Computed values

| Formula | Space group | System | Method | Remark | Surface electron affinity [eV] | measured |
|---|---|---|---|---|---|---|
| Ca2SeS | R-3m | (10-14) facet, Ca2SeS-terminated, with Ca2SeS beneath, from the bulk band edges | r²SCAN | - | 2.4 | - |
| Ag2Cu(NO3)4 | P-1 | (011) facet, terminated by 2 O, with O beneath, from the bulk band edges | HSE06 | - | 4.3 | - |
| Sm(NH2SO3)3·H2O | P-1 | (001) facet, terminated by O (out of SO), with a half-occupied layer of O, H, S (out of SO) and N2HO beneath, from the bulk band edges | HSE06 | 4f levels left out | 2.4 | - |
| Ba2LaAlTe5 | Cmc21 | (100) facet, Ba2LaAlTe5-terminated, with Ba2LaAlTe5 beneath, from the bulk band edges | r2SCAN+rVV10 | - | 3.4 | - |
| Na3NiH5 | Cmcm | (111) facet, Na-terminated, with Na and 2 H beneath, from the bulk band edges | r²SCAN | - | 1.9 | - |
| KBiSTe | R3m | (11-20) facet, film 8.6 angstroms in thickness | PBEsol | - | 2.9 | - |
| TbNbO4 | C2/c | (010) surface, ending in 2 O over Tb, from the bulk band edges | r²SCAN | 4f levels left out | 3.5 | - |
| hexagonal Gd2O3 | P-3m1 | (0001) surface, 11.7 Å film | r²SCAN | - | 2.0 | Gd2O3 (Ia-3): surface electron affinity 2.5 eV |
| orthorhombic indium vanadate | - | (110) facet, terminated by a half-occupied layer of In, with O beneath, from the bulk band edges | r²SCAN | - | 4.2 | - |
| C24H26Cd2N4O10 | P-1 | (010) facet, terminated by H (out of HO), with H (out of CH2O2), CH (out of CH2), H (out of CH2), Cd, CHO2 (out of CH2O2), O (out of HO) and HN beneath, from the bulk band edges | HSE06 | - | 1.7 | - |
| Hg2SnSiP4 | I-4 | (110) facet, HgSiP2-terminated, with P beneath, from the bulk band edges | r²SCAN | - | 4.6 | - |
| BaSnS3 | Pnma | (112) surface, ending in 2 S over 2 S and Sn, from the bulk band edges | r2SCAN+rVV10 | - | 4.4 | - |
| SrHfO3 | Cmcm | (010) surface, ending in O over Hf2O2, from the bulk band edges | r²SCAN | - | 1.4 | - |
| Sr2TaMoO6 | I4/m | (110) facet, O-terminated, with TaMoO2 beneath, from the bulk band edges | r2SCAN+U | - | 2.0 | - |
| tin(IV) sulfide (SnS2) | R-3m | isolated sheet, layer number N = 1 | r2SCAN+D3(BJ) | - | 5.1 | SnS2 (P-3m1): surface electron affinity 4.16 eV (single crystal, 300 K, slight surface contamination, possible band bending, XPS and IPES) |
| BaCu2S2 | Pnma | (100) surface, ending in Ba over S, from the bulk band edges | HSE06 | - | 1.2 | - |
| barium orthoborate (Ba3(BO3)2) | R-3c | (10-11) facet, O-terminated, with BaBO beneath, from the bulk band edges | HSE06 | - | -1.2 | - |
| TiO(SO4) | C2/c | (001) surface, ending in O over 3 O, from the bulk band edges | HSE06 | - | 6.2 | - |
| Ti2Se9 | P-1 | (01-1) facet, terminated by 3 Se, with Se beneath, from the bulk band edges | HSE06 | - | 4.3 | - |
| Sr3LaP3 | P213 | (110) facet, P-terminated, with Sr2P beneath, from the bulk band edges | HSE06 | - | 2.0 | - |
| In4As3P | Pmm2 | (010) surface, ending in InAs over InAs and InAs, from the bulk band edges | r2SCAN+rVV10 | - | 4.8 | - |
| CuInSiS4 | I-4 | (110) facet, S-terminated, with Si beneath, from the bulk band edges | r²SCAN | - | 4.2 | - |
| CaSnO2S | P4mm | (110) facet, terminated by a half-occupied layer of O, with CaSnS beneath, from the bulk band edges | HSE06 | - | 5.9 | - |
| Mn2VO3(PO4) | Cm | (010) facet, Mn-terminated, with O beneath, from the bulk band edges | r2SCAN+U | - | 4.0 | - |